Simulation summary

Al3As2Sb [P3m1] | PET-OMAD-S (machine-learned potential) | absolute entropy at 298.15 K 180.72 J/(mol K)
W2IrPt intermetallic [P4/mmm] | PBEsol | absolute entropy at 298.15 K 143.00 J/(mol K)